At the r2SCAN with HSE06 band edges level, Ho on Pr's site in NaPr(SeO4)2 (P-1) (in equilibrium with the phases into which the crystal would decompose) shows a formation energy with the Fermi level at midgap of 0.48 eV.
At the r2SCAN+rVV10 with HSE06 band edges level, In vacancy in Ba3InSe4Br (I4/mcm) (in the growth that favours it most) shows a formation energy with the Fermi level at midgap of 1.65 eV.
At the r2SCAN with HSE06 band edges level, a Tb-for-Sr substitution in Ga₄Sr₃O₉ (#2) (Wyckoff position 2i (0.06, 0.05, 0.19), at the chemical potential limit that most favours the defect) (remark: further charges may be stable) shows a formation energy with the Fermi level at midgap of -0.62 eV.
According to r2SCAN+rVV10 with HSE06 band edges, Sr on Cs's site in Cs2GeCl6 (Fm-3m) (in the growth that favours it most) (remark: further charges may be stable) has a formation energy with the Fermi level at midgap of 0.21 eV.
According to r2SCAN with HSE06 band edges, F on O's site in Li2PdO2 (Immm) (in the growth that favours it most) has a formation energy with the Fermi level at midgap of 2.21 eV.
At the r2SCAN with HSE06 band edges level, F on Se's site in chalcopyrite CuGaSe2 (I-42d) (in the growth that favours it most) shows a formation energy with the Fermi level at midgap of 1.63 eV.
At the r2SCAN with HSE06 band edges level, a vacancy on the Ge sublattice in stannite-type CZGSe (in the growth environment that most promotes this defect) shows a formation energy with the Fermi level at midgap of 3.10 eV.
According to r2SCAN with HSE06 band edges, interstitial H in Sr2RhSbO6 (P21/c) (in the growth that favours it most) has a formation energy with the Fermi level at midgap of 1.06 eV.
According to r2SCAN+rVV10 with HSE06 band edges, a vacancy on the Ca sublattice in Ga₂Ca₅Sb₆ (#55) (4g position, fractional coordinates 0.09, 0.25, 0, growth environment where the defect forms most readily) (remark: further charges may be stable) has a formation energy with the Fermi level at midgap of 1.04 eV.
At the r2SCAN+rVV10 with HSE06 band edges level, a N-for-Se substitution in Sc₂TeSe₂ (#71) (in the growth environment that most promotes this defect) shows a formation energy with the Fermi level at midgap of 0.94 eV.
According to r2SCAN with HSE06 band edges, Rb vacancy in RbTiO(PO4) (Pna21) (site 4a at 0.11 0.19 0, in the growth that favours it most) (remark: further charges may be stable) has a formation energy with the Fermi level at midgap of 0.44 eV.
According to r2SCAN with HSE06 band edges, a Na-for-B substitution in Al₇BN₈ (#8) (in the growth environment that most promotes this defect) (remark: further charges may be stable) has a formation energy with the Fermi level at midgap of -0.08 eV.